First-principles data

* zircon (ZrSiO<sub>4</sub>), O-site N complexed with O-site F (N<sub>O</sub>–F<sub>O</sub>): r²SCAN lowest energy found at a separation of 3.38 Å relative to the nearest-neighbor pair (charge state 0) 0.36 eV, lowest energy found at a separation of 4.06 Å relative to the nearest-neighbor pair (charge state 0) 0.21 eV, lowest energy found at a separation of 4.16 Å relative to the nearest-neighbor pair (charge state 0) 0.38 eV, lowest energy found at a separation of 4.21 Å relative to the nearest-neighbor pair (charge state 0) 0.17 eV, lowest energy found at a separation of 4.55 Å relative to the nearest-neighbor pair (charge state 0) 0.37 eV, lowest energy found at a separation of 4.92 Å relative to the nearest-neighbor pair (charge state 0) 0.34 eV